DFT results

Within rSCAN, Mo₂GaC MAX phase in P6₃/mmc, hexagonal (uniaxially strained by -0.8% along [0001]) is found to have a N(E) within ~0.2 eV of E_F of 0.549 states/eV per atom.
Within PBEsol, tetragonal Al₃Mo₂Cu in P4/mmm, tetragonal (keeping the Ti₃Mo₂Cu lattice) is found to have a N(E) within ~0.2 eV of E_F of 0.885 states/eV per atom, a C33 of 107.5 GPa and a C44 of 80.84 GPa.
rhombohedral CrOsCo₄Al₂ in R-3m, rhombohedral was studied in AM05, where its N(E) within ~0.2 eV of E_F equals 0.765 states/eV per atom, its spin polarization around the Fermi energy equals 55.25 % and its maximum site-projected spin moment equals 1.900 μB.
BaNiSi in P4/nmm was studied in r2SCAN+rVV10, where its N(E) within ~0.2 eV of E_F equals 0.645 states/eV per atom.
Within MS-PBEl, tetragonal V₅Al₄ in I4/mmm, tetragonal is found to have a N(E) within ~0.2 eV of E_F of 0.530 states/eV per atom.
NbTaAl2 in Cmmm was studied in rev-vdW-DF2, where its N(E) within ~0.2 eV of E_F equals 0.477 states/eV per atom and its avg. Fermi velocity v_F equals 4.741 10⁵ m/s.
Within r2SCAN+rVV10, trigonal MgCd₂Sb₂ in P-3m1, trigonal is found to have a N(E) within ~0.2 eV of E_F of 0.145 states/eV per atom.
Within LDA+U, anti-ThCr2Si2-type Er2BiO2 in I4/mmm is found to have a N(E) within ~0.2 eV of E_F of 0.166 states/eV per atom, a spin polarization around the Fermi energy of -31.18 % and a maximum site-projected spin moment of 2.930 μB.
FeB-type MnB in Pnma was studied in AM05, where its N(E) within ~0.2 eV of E_F equals 0.611 states/eV per atom, its spin polarization around the Fermi energy equals 32.09 % and its maximum site-projected spin moment equals 1.782 μB.
tetragonal NbZn₂Al in P4/mmm, tetragonal was studied in optB88-vdW, where its N(E) within ~0.2 eV of E_F equals 0.236 states/eV per atom and its avg. Fermi velocity v_F equals 6.519 10⁵ m/s.
tetragonal Y₂Mn₃CrSi₄ in P-4m2, tetragonal was studied in PBEsol, where its N(E) within ~0.2 eV of E_F equals 0.782 states/eV per atom, its spin polarization around the Fermi energy equals 21.33 % and its maximum site-projected spin moment equals 1.836 μB.
orthorhombic ZnCuSb₂ in Amm2, orthorhombic was studied in MS-PBEl, where its N(E) within ~0.2 eV of E_F equals 0.312 states/eV per atom and its avg. Fermi velocity v_F equals 10.18 10⁵ m/s.
Within PBEsol, Ta2AlC MAX phase in P63/mmc (+1.2% biaxial strain in the (10-10) plane) is found to have a N(E) within ~0.2 eV of E_F of 0.346 states/eV per atom, a total energy per atom referenced to zero strain of 5.162 meV atom⁻¹ and a mean in-plane stress (negative in compression) of 4.534 GPa.
Within PBEsol, rhombohedral CaCoPH in R-3m, rhombohedral is found to have a N(E) within ~0.2 eV of E_F of 0.724 states/eV per atom, a VRH shear modulus G of 30.44 GPa, a polycrystalline Young's modulus (Hill) of 82.38 GPa, a C11 of 141.2 GPa, a C12 of 109.1 GPa and a C13 of 46.23 GPa.
A (11-20) slab of rhombohedral CaYSeS in R3m, rhombohedral (5.9 Å thick film) was studied in HSE06, where its N(E) within ~0.2 eV of E_F equals 0.334 states/eV per atom.
Within r2SCAN, Hf2TaRu in P4/mmm is found to have a N(E) within ~0.2 eV of E_F of 0.845 states/eV per atom, an avg. Fermi velocity v_F of 4.430 10⁵ m/s, a polarization-averaged intraband plasma energy of 5.415 eV, an ab-plane unscreened plasma frequency of 6.062 eV, an intraband plasma frequency ω_p (E ∥ c) of 3.804 eV and a direction-averaged ρλ of 8.538 10⁻¹⁶ Ω m².